Calculated properties

ordered Mg0.5Zn0.5O [Pmc21], temperature: 300, bands: hse06, carriers: holes, doping: 19 | AMSET (r²SCAN's bands fitted to HSE06's, with spin-orbit coupling) | hole mobility at 300 K (AMSET): 5 cm² V⁻¹ s⁻¹ | AMSET hole mobility along the second-best axis at 300 K: 4 cm² V⁻¹ s⁻¹ | Fröhlich scattering fraction for holes in the impurity-free crystal at 300 K: 50 % | inverse hole lifetime due to polar phonons in the impurity-free crystal at 300 K: 65.0 per ps | μh (p = 10¹⁹ cm⁻³, 300 K, AMSET): 4 cm² V⁻¹ s⁻¹ | AMSET electrical conductivity at 300 K for a hole concentration of 10¹⁹ cm⁻³: 6 S/cm
MgZn4O5 [Imm2], Fe substituting for Zn (site 2 of 2), 25% Fe | PBEsol | cell parameter a: 3.177 Å | length of lattice vector b: 16.24 Å | lattice parameter c: 4.606 Å | doped-site bond distance d_avg, averaged over the 4 nearest neighbours: 1.988 Å | ΔV_atom/V_atom: 0.328 %
Sc2InC [R-3m] | r2SCAN | V/N: 18.5 Å³/atom
zinc-blende InP [F-43m], +2% uniaxial strain along [111] | LAK | E_strained − E_unstrained: 3.377 meV per atom | uniaxial stress (+ tensile, − compressive): 2.060 GPa
L12 YIn3, -0.5% isotropic strain within the (001) plane | PET-OMat-S (machine-learned potential) (remark: without LO-TO splitting) | highest optical phonon frequency at Γ: 155 cm^-1
TaNi3 [Pmmn], uniaxially strained by +0.5% along [001] | SevenNet-0 (machine-learned potential) | E_strained − E_unstrained: 0.148 meV per atom | uniaxial stress (+ tensile, − compressive): 0.787 GPa
NaFeS2 [P1] | r2SCAN | density: 2.66 g/cm³ | energy above the lowest-energy combination of other phases: 65 meV per atom | E_coh per atom: 3.75 eV per atom
Na2TeO3 [P21/c] | r²SCAN+rVV10 | formation enthalpy: -1.63 eV per atom [observed: formation enthalpy -1003 kJ/mol, or -1.733 eV/atom]